Computed values

r2SCAN+rVV10 run on As2 Mg2 Ra1 (space group No. 164) finished: Ra-site Vzz = -15.9 ×10²¹ V/m², Ra-site field-gradient asymmetry parameter = 0.00, Mg-site Vzz = -0.009 ×10²¹ V/m², Mg-site field-gradient asymmetry parameter = 0.00, absolute value of eQV_zz/h at the magnesium nucleus = 0.044 MHz, highest NQR transition frequency for Mg = 0.013 MHz
r2SCAN with HSE06 band edges run on Ag1 Ga1 Mg2 S4 (space group No. 121), Mn_Mg defect, in the growth that favours it most finished: formation energy at the VBM for charge state -1 = 3.77 eV
HSE06 hybrid DFT run on Ca3AsN (space group Pnma), V on Ca's site, site 4c at 0.01 0.25 0.04 finished: (+1/+2) double donor level above the valence band = 0.67 eV, (+1/+2) double donor level below the conduction band = 1.03 eV, (0/+1) donor level above the valence band = 1.24 eV, (0/+1) donor level below the conduction band = 0.46 eV
r2SCAN with HSE06 band edges run on trirutile-type magnesium bismuthate, O_i defect, in equilibrium with the phases into which the crystal would decompose finished: formation energy at the VBM for charge state +2 = 0.09 eV, formation energy at the VBM for charge state +1 = 0.90 eV, formation energy at the VBM for charge state 0 = 1.93 eV
MACE-MPA-0+D3(BJ) (machine-learned potential) run on vanadium monotelluride (space group No. 63), -2% biaxial strain in the (001) plane finished: E_strained − E_unstrained = 4.843 meV atom⁻¹, average in-plane stress (tensile positive) = -1.745 GPa
PBE0 run on Au2 Mg1 Si1 Te4 (space group No. 121) finished: calculated bandgap energy = 1.31 eV
r2SCAN meta-GGA run on NaAg2AlF8 (space group C2/m) finished: electron density-of-states effective mass = 16 m0, effective density of states at the conduction band edge at 300 K = 1.6e+21 per cm³, energy offset of the next same-spin conduction band = 0.01 eV, hole effective mass = 7.3 m0, hole density-of-states effective mass = 11 m0, Nv at 300 K = 9.5e+20 per cm³
r2SCAN+rVV10 with HSE06 band edges run on AuCl (space group I41/amd), S on Cl's site finished: (−1/0) acceptor level above the valence band = 1.07 eV, (−1/0) acceptor level below the conduction band = 1.08 eV
r2SCAN+rVV10 run on Ca1 I8 Na6 (space group No. 225), at 300 K finished: lattice thermal conductivity (kL) = 0.90 W m-1 K-1, lattice contribution to thermal conductivity in the isotopically pure limit = 0.90 W m-1 K-1, lattice thermal conductivity of a polycrystal with 100 nm grains = 0.73 W m-1 K-1, lattice thermal diffusivity (D_lat) = 0.77 mm²/s, CV = 1.17 MJ/(m³ K), specific-heat-weighted anharmonic phonon linewidth in percent of frequency = 6.4
MACE-MPA-0 (machine-learned potential) run on Cr1 Ti1 V1 (space group No. 74), on the lattice of TiTaCr finished: Voigt–Reuss–Hill shear modulus = 34.84 GPa, Young's modulus (Voigt–Reuss–Hill average) = 91.03 GPa, Hill-averaged Poisson ratio = 0.306, polycrystalline longitudinal sound velocity = 4.794 km s⁻¹, polycrystalline shear wave velocity = 2.533 km s⁻¹, θD from the mean sound velocity = 339.0 K
r2SCAN meta-GGA run on Al3 Pd1 Sc4 (space group No. 123) finished: N_3d(EF) of Sc in states/(eV·Sc atom) = 0.48, N_4d(EF) of Pd in states/(eV·Pd atom) = 0.17, N_3p(EF) of Al in states/(eV·Al atom) = 0.15
r2SCAN meta-GGA run on Al1 Y6 Zn5 (space group No. 65) finished: N_4d(EF) of Y in states/(eV·Y atom) = 1.35, N_3d(EF) of Zn in states/(eV·Zn atom) = 0.024, N_3p(EF) of Al in states/(eV·Al atom) = 0.34
DFT (PBEsol) run on Ba2 La1 O6 Sb1 (space group No. 148), -1.5% biaxial strain in the (0001) plane finished: CBM effective mass = 0.62 m0
MEAM (force field) run on D022 VNi3, +1.12% shear strain between [100] and [001] finished: E_strained − E_unstrained = 0.492 meV atom⁻¹, σ_shear = 1.173 GPa
r2SCAN meta-GGA run on Co4 In1 Sc5 (space group No. 123) finished: small-sphere absorption in water over the 400–700 nm range = 12 μm²/μm³, small-sphere absorption in water over the 700–1350 nm range = 6.9 μm²/μm³
r2SCAN with HSE06 band edges run on largely disordered AlPd on amorphous ZrO2 with 2 O/nm² between them (remark: a learned potential made the glass; doubtful) finished: ΦBp = 3.958 eV